DFT results

| crystal | symmetry | system | theory | result |
|---|---|---|---|---|
| monoclinic PbIBr<sub>2</sub> | C2/m, #12 | - | r²SCAN+rVV10 shifted to the HSE06 gap | calculated onset above band gap 0.35 eV; onset of direct absorption at 10 per μm 2.99 eV; direct absorption at 589 nm 0.00 per μm; efficiency of an ideal solar cell 0.5 μm thick by direct absorption 5.3 % |
| tetragonal Sb<sub>2</sub>CrO<sub>2</sub>Te<sub>3</sub> | I4/mmm, #139 | on the lattice of Sb2CrO2Se3 | BEEF-vdW | density of states within about 0.2 eV of the Fermi level 0.440 states/eV per atom; spin polarisation near the Fermi level 45.17 %; largest spin moment on one atom 2.969 μB |
| tetragonal Ba<sub>3</sub>GeO<sub>5</sub> | I4/mcm, #140 | - | r2SCAN | shear modulus 39 GPa; Young's modulus 101 GPa |
| rhombohedral La<sub>2</sub>O<sub>3</sub> (lanthana) | R-3c, #167 | - | r2SCAN | rms displacement at 298 K (La, c) 0.084 Å; rms displacement at 298 K (La, perpendicular to c) 0.075 Å; rms displacement at 298 K (O, c) 0.107 Å; rms displacement at 298 K (O, perpendicular to c) 0.095 Å |